DFT results

compound	symmetry	method	result
Na3Y2PuS6	C2/m	r2SCAN	saturation magnetic polarisation Js 0.21 T
Tl3Cr2NpSe6	C2/m	r2SCAN+rVV10	saturation magnetic polarisation Js 0.39 T; spin polarization ratio at the Fermi level 100 %
RbPuMo2O8	P-3m1	r2SCAN+U	saturation magnetic polarisation Js 0.24 T
La5Ga2Al	I4/mcm	r2SCAN	saturation magnetic polarisation Js 0.065 T; spin polarization ratio at the Fermi level -4 %
Fe3Ni6Ga	P21/m	r2SCAN	saturation magnetic polarisation Js 1.27 T; spin polarization ratio at the Fermi level -48 %
FeSn3(PO4)6	R3	r2SCAN+U	saturation magnetic polarisation Js 0.20 T
V3Cr5	P4/mmm	r2SCAN	saturation magnetic polarisation Js 0.076 T; spin polarization ratio at the Fermi level -22 %
La2Zn	I4/mmm	r2SCAN	saturation magnetic polarisation Js 0.12 T; spin polarization ratio at the Fermi level 6 %
C12H8Eu2N4O14	C2/c	r2SCAN+rVV10	saturation magnetic polarisation Js 0.31 T
Cu2F3	Imm2	r2SCAN+U	saturation magnetic polarisation Js 0.19 T; spin polarization ratio at the Fermi level -100 %